First-principles data

formula & symmetry & system & functional & Seebeck coefficient at 600 K (doping 1e+18 per cm³) [μV/K] & Seebeck coefficient at 600 K (doping 1e+19 per cm³) [μV/K] & Seebeck coefficient at 600 K (doping 1e+20 per cm³) [μV/K] & Seebeck coefficient at 600 K (doping 1e+21 per cm³) [μV/K] \\
\hline
InAlP2 & P-4m2 & holes & r2SCAN + spin-orbit coupling & 607 & 410 & 226 & 100 \\